| crystal | theory | remark | result |
|---|---|---|---|
| orthorhombic Mg2SiO4(101) deposited on cubic Ge(100) | r2SCAN+rVV10 with HSE06 band edges | - | valence band offset E_v(Mg2SiO4) − E_v(Ge) -3.38 eV; conduction band offset E_c(Mg2SiO4) − E_c(Ge) 2.73 eV |
| Ia-3d Y3Al5O12(110) on F-43m ErNiSb(110) | r2SCAN+rVV10 with HSE06 band edges | 4f levels left out | valence band offset E_v(Y3Al5O12) − E_v(ErNiSb) -4.61 eV; conduction band offset E_c(Y3Al5O12) − E_c(ErNiSb) 1.24 eV |